Computed values

We ran DFT (r2SCAN) on triclinic Fe₃Co₅Si₆ (P1̄, no. 2) and found that its net magnetisation per formula unit is 9.00 μ_B.
When triclinic La₃SnSb₄S₁₂ (P1, no. 1) is calculated with r²SCAN+rVV10 (remark: the magnetic order is undecided), the magnetic moment is 1.0 μB per formula unit.
When tetragonal CsTi₄W₆In₄ (P4/mmm, no. 123) is calculated with DFT-PBEsol, the magnetic moment per formula unit is 0.00 μB.
We ran DFT-PBE on rhombohedral TiWC₂ (R3̄m, no. 166) and found that its magnetic moment per formula unit is 0.00 μB.
We ran DFT (r2SCAN) on orthorhombic Ta₄Pt₅Ge₅ (P2₁2₁2₁, no. 19) and found that its total magnetic moment per formula unit is 0.00 μB.
We ran SCAN on orthorhombic InIr₂O₆ (Cmmm, no. 65) (remark: the magnetic order is undecided) and found that its net moment is 1.61 μB/formula unit.
We ran r²SCAN+rVV10 on CsMgF3 (R-3m) and found that its magnetic moment is 0.00 μB/formula unit.
When Fe2Mn2Pd3 (R3m) is calculated with hybrid DFT (HSE06) (remark: not the ground state), the total spin moment is 15.27 μB/formula unit.
We ran DFT (r2SCAN) on orthorhombic Ti₃Co (Pnma, no. 62) and found that its magnetic moment per formula unit is 0.35 μB.
When tetragonal GdNiBC (P4/nmm, no. 129) is calculated with DFT (r2SCAN), the magnetic moment is 7.05 μB/formula unit.
When monoclinic Ba₂MnO₃ (C2/c, no. 15) is calculated with DFT (r2SCAN), the M_tot is 0.00 μB per formula unit.
When tetragonal Ti₂₀Mo₄N₂₃ (P4/mmm, no. 123) is calculated with DFT (r2SCAN), the net magnetisation per formula unit is 0.00 μ_B.
When monoclinic FeTaSe₃ (P2₁/m, no. 11) is calculated with r²SCAN+rVV10, the M_tot is 0.00 μB per formula unit.
When trigonal BaCdO₂ (P3₁21, no. 152) is calculated with DFT (r2SCAN), the magnetic moment is 0.00 μB/formula unit.
We ran DFT (r2SCAN) on MnCoB2 (Pmn21) (remark: other calculations of this phase find no net moment) and found that its total magnetic moment is 2.20 μB per formula unit.
When Heusler ErAg₂In is calculated with r²SCAN+SOC (remark: other calculations of this phase find no net moment), the net moment is 2.79 μB/formula unit.